DFT results

delafossite AgO2Sc (R-3m, No. 166), substitutional C impurity at the O site (C_O) / HSE06 / transition level above valence band (+4/+3) 1.02 eV / transition level below conduction band (+4/+3) 2.49 eV / transition level above valence band (0/-1) 2.38 eV / transition level below conduction band (0/-1) 1.13 eV / transition level above valence band (-1/-2) 2.82 eV / transition level below conduction band (-1/-2) 0.69 eV
Al4Ti2Zr3 (C2/m, No. 12) / r2SCAN / bulk modulus 106 GPa
BiLaSb (Cmce, No. 64) / r²SCAN+rVV10 / states at Fermi level with spin-orbit coupling 0.23 per eV per atom
Al3Ti2Zn3 (Pmmm, No. 47) / PBEsol / energy of formation -0.4 eV per atom
O8SiTi3 (Pm, No. 6), substitutional Hf impurity at the Ti site (Hf_Ti) (site 3 of 3), 1 in 6 / PBEsol / substitution energy -0.7 eV
Ge2MgO5 (Cmcm, No. 63) / r2SCAN / shear modulus 82 GPa / Young's modulus 214 GPa
LiNiRhSc (F-43m, No. 216), on the lattice of ScRhNiZn / PBEsol / lowest optical phonon at the zone centre (negative if imaginary) 146.4 cm⁻¹
2D heterostructure In2Se3-tet/MoxW1−xTe2 (x = 0.5) / r²SCAN+rVV10 with HSE06 band edges / electron barrier from the lower sheet into the upper -0.331 eV
MgPt2Si (Cmcm, No. 63) / r2SCAN / elastic constant (C44) 61.8 GPa / elastic constant (C55) 60.7 GPa / elastic constant (C66) 75.4 GPa
Hf4N8Sc3Ta (R-3m, No. 166) / r2SCAN / field gradient Vzz (Sc) -0.16 ×10²¹ V/m² / field gradient's asymmetry (Sc) 0.62 / quadrupole coupling size (Sc) 0.851 MHz / highest NQR line (Sc) 0.175 MHz / field gradient Vzz (Ta) 1.27 ×10²¹ V/m² / field gradient's asymmetry (Ta) 0.00
rhombohedral BaBiO3, +0.8% uniaxial strain along [0001] / PBEsol / lowest optical phonon at the zone centre (negative if imaginary) -45.03 cm⁻¹
O7Ru2Sr3 (Cmc21, No. 36), (100) surface / r2SCAN (remark: on (100), next to O and Sr) / barrier to splitting adsorbed H2 in r2SCAN 0.24 eV / barrier to splitting gaseous H2 in r2SCAN 0.146 eV / energy of H2's fragments side by side in r2SCAN 0.13 eV / transition-state energy for splitting H2 in r2SCAN 0.15 eV
BC2Ta3 (Cmcm, No. 63) / r2SCAN / density 14.25 g/cm³ / energy above competing phases 2 meV/atom / cohesive energy 8.30 eV/atom / states at Fermi level 0.21 per eV per atom
C8H8Cl2N4Zn (Ccce) / r²SCAN+rVV10 / mean Bader charge (Zn) 1.27 e / mean Bader charge (C) 0.56 e / mean Bader charge (N) -1.32 e / mean Bader charge (H) 0.13 e / mean Bader charge (Cl) -0.74 e
BiFeIO6 (P-31c, No. 163) / r2SCAN / field gradient Vzz (I) 0.41 ×10²¹ V/m² / field gradient's asymmetry (I) 0.00 / quadrupole coupling size (I) 6.81 MHz / highest NQR line (I) 2.04 MHz / field gradient Vzz (O) 11.8 ×10²¹ V/m² / field gradient's asymmetry (O) 0.62
MgO8Ti4 (F-43m, No. 216) / r²SCAN+U / bulk over shear modulus 2.01 / longitudinal sound speed 7.53 km/s / transverse sound speed 4.12 km/s / mean sound speed 4.59 km/s / Debye temperature 602 K / minimum lattice thermal conductivity 1.7 W/(m K)
melt-quenched amorphous Ta2O5–Al2O3 (85 mol% Ta2O5, 15 mol% Al2O3) / r²SCAN+rVV10 (remark: a learned potential made the glass; this method failed its lab check; its conductivities tend to be low) / Allen-Feldman thermal conductivity at 300 K 0.671 W/(m K) / thermal diffusivity at 300 K 0.307 mm²/s
Ag3CsHo2Te5 (Cmcm, No. 63), at 300 K / r²SCAN+rVV10 / cubic forces at classical thermal displacements percent of harmonic 24 / four phonon percent of heat carrying phonons scattering 14 / tunnelling percent of conductivity 24
CaCr4C4 (I4/m), (130) surface / r2SCAN / surface energy 1.6 J/m²
CGe5Si4 (Imm2, No. 44), +1% biaxial strain in the (001) plane / GFN1-xTB (tight binding) / volume 20 Å³ per atom
Pb2SnI6 (R-3m) / r²SCAN+rVV10 / energy of formation -0.9 eV per atom
AlGaSe2Te2Zn (P1, No. 1) / r²SCAN and r²SCAN+rVV10 / refractive indices for light polarised (at θ = 83° from z and φ = 178° from x) 2.657 / refractive indices for light polarised (at θ = 61° from z and φ = 84° from x) 2.677 / refractive indices for light polarised (at θ = 30° from z and φ = −80° from x) 2.746
CeCrO6Ti (P42nm, No. 102) / r²SCAN + SOC / orbital moments (spins along c, Ce) -0.014 μB / orbital moments (spins along c, Cr) -0.031 μB / orbital moments (spins along a, Ce) -0.018 μB / orbital moments (spins along a, Cr) -0.032 μB
Br5SrTlZn (C2/c, No. 15) / r²SCAN+rVV10 / mean Bader charge (Tl) 0.73 e / mean Bader charge (Sr) 1.59 e / mean Bader charge (Zn) 1.04 e / mean Bader charge (Br) -0.67 e
CrMgO4 (P21/c, No. 14) / HSE06 / mean distance from the Cr site to its 4 nearest neighbours 1.619 Å
SrZr(PO4)2 (P-1), F on O's site, site 2i at 0.31 0.9 0.58, in the growth that favours it most / r²SCAN with HSE06 band edges / formation energy with Fermi level in mid gap 0.83 eV
GeO3Zn (Pnma, No. 62) / r2SCAN / distance to the next valence band 0.00 eV
CSV2 (R-3m, No. 166) / r2SCAN / volume 12 Å³ per atom
Fe2Ge2U (I4/mmm, No. 139), +1% uniaxial strain along [001] / PBEsol / lattice constant a 3.975 Å / lattice constant c 9.565 Å / density 10.88 g/cm³ / mean distance to the nearest neighbour 2.454 Å / shortest distance from Fe to its first shell of neighbours 2.300 Å / longest distance from Fe to its first shell of neighbours 2.300 Å [measured: unstrained Fe2Ge2U (ThCr2Si2 type, I4/mmm): a = 4.024, c = 9.964 Å]
AgAs15 (P-1, No. 2) / r²SCAN+rVV10 / mean electron mass 0.48 electron masses
L10 IrTa, +1.5% uniaxial strain along [100] / PET-OMAD-S (machine-learned potential) / lowest optical phonon at the zone centre (negative if imaginary) 127.0 cm⁻¹
MgCd2HgTe4 (Pm), at 2 GPa / PBE0 / lowest optical phonon at the zone centre (negative if imaginary) 21.26 cm⁻¹